Q: What does DFT (r2SCAN) give for monoclinic AuGeSiP₃ (Cm, monoclinic)?
A: The n(Au 5d) per atom summed over filled states is 9.5, the normalized first moment of the occupied Au 5d projected density of states about EF is -5.34 eV, the n(Ge 4s) per atom summed over filled states is 1.3, the normalized first moment of the occupied Ge 4s projected density of states about EF is -10.84 eV, the n(Ge 4p) per atom summed over filled states is 2.4 and the n(Si 3p) per atom summed over filled states is 2.4.

Q: What does r²SCAN with HSE06 band edges give for V_S in orthorhombic AgAlP₂S₆ (Fdd2, orthorhombic) (16b position, fractional coordinates 0.03, 0.27, 0.66, optimal growth conditions for forming the defect) (remark: further charges may be stable)?
A: The charge-state 0 formation energy (EF at the VB maximum) is 0.63 eV.

Task: estimate the HSE06+D3 result for tetragonal Li₂PbGeS₄ (I-42m, tetragonal).
Answer: magnetic moment per atom 0.00 μB/atom

Q: What does r²SCAN+U+rVV10 shifted to the HSE06 gap give for cubic K₂NaFeCl₆ (potassium sodium iron chloride) (Fm-3m, cubic)?
A: The E_onset (direct absorption, α = 10/μm) is 3.57 eV, the α_dir(589 nm) is 0.00 per μm and the ideal solar cell efficiency η (thickness L = 0.5 μm, direct absorption) is 2.3 %.

Q: What does DFT (r2SCAN) give for tetragonal Ti₄NiIr₃ intermetallic (I4/mmm, tetragonal)?
A: The formation energy per atom is -0.79 eV per atom.

Q: What does r²SCAN+rVV10 give for tetragonal MgZnSi₂As₄ (I-4, tetragonal)?
A: The formation energy per atom is -0.32 eV per atom.

Q: What does hybrid DFT (HSE06) give for Hᵢ in monoclinic Cd₃Te₂Se (Cc, monoclinic) (remark: further charges may be stable)?
A: The trap level Et − Ev (+/-) is 1.37 eV and the trap depth Ec − Et (+/-) is 0.10 eV.

Q: What does DFT (r2SCAN) give for rhombohedral SrMgPd₄Sb₂ (strontium magnesium palladium antimonide) (R-3m, rhombohedral)?
A: The D(EF) is 0.39 per eV per atom.

Task: estimate the DFT (r2SCAN) result for monoclinic NaLiTlF₅ (sodium lithium thallium fluoride) (C2/c, monoclinic).
Answer: n(Tl 6s) per atom summed over filled states 0.6, normalized first moment of the occupied Tl 6s projected density of states about the VBM -4.40 eV, n(Tl 6p) per atom summed over filled states 0.5, normalized first moment of the occupied Tl 6p projected density of states about the VBM -2.26 eV, n(F 2p) per atom summed over filled states 5.7 and normalized first moment of the occupied F 2p projected density of states about the VBM -1.28 eV

Q: What does r²SCAN+rVV10 and r²SCAN give for orthorhombic HgCdTe₂ (mercury cadmium telluride) (Pmn2₁, orthorhombic) (remark: signs depend on the cell's orientation)?
A: The d15 coefficient is -6.5 pC/N, the d24 coefficient is -5.8 pC/N, the d31 coefficient is -2.3 pC/N, the d32 coefficient is -1.8 pC/N and the d33 coefficient is 2.8 pC/N.

Q: What does HSE06 + spin-orbit coupling give for GaSb/In0.875Ga0.125As0.625Sb0.375 on GaSb(001) (remark: a layer has next to no gap)?
A: The conduction-band offset (In₀.₈₇₅Ga₀.₁₂₅As₀.₆₂₅Sb₀.₃₇₅ minus GaSb) is -0.751 eV, the valence-band offset (GaSb minus In₀.₈₇₅Ga₀.₁₂₅As₀.₆₂₅Sb₀.₃₇₅) is 0.190 eV, the calculated band gap of GaSb is 0.589 eV and the calculated band gap of In₀.₈₇₅Ga₀.₁₂₅As₀.₆₂₅Sb₀.₃₇₅ is 0.029 eV.

Task: estimate the DFT (r2SCAN) result for cubic Sc₂AuGa intermetallic (Fm-3m, cubic).
Answer: D(EF) 0.48 per eV per atom

Task: estimate the DFT (r2SCAN) result for triclinic CaAsP₂ (P-1, triclinic).
Answer: calculated energy band gap 0.00 eV

Task: estimate the DFT (r2SCAN) result for BaCr10S16 (P-1).
Answer: G-modulus 38.8 GPa, Young's modulus (Y) 96.1 GPa, Poisson ratio 0.24, ρ 3.79 g cm⁻³, K 59.7 GPa and universal elastic anisotropy (AU) 0.40

Q: What does DFT (r2SCAN) give for tetragonal HfBi₂ intermetallic (P4/nmm, tetragonal)?
A: The mean density of states in a window of roughly ±0.4 eV centred on EF is 0.363 states/eV per atom, the VRH shear modulus G is 34.12 GPa, the polycrystalline Young's modulus (Hill) is 89.51 GPa, the elastic tensor component C11 is 115.6 GPa, the elastic tensor component C12 is 82.19 GPa and the elastic tensor component C13 is 41.21 GPa.

Q: What does vdW-DF3-opt2 give for rhombohedral Sr₂Te (strontium telluride) (R-3m, rhombohedral)?
A: The interlayer slip barrier per unit area is 3.31 meV Å⁻² and the sliding energy barrier (higher value if there are two interlayer gaps) is 3.31 meV Å⁻².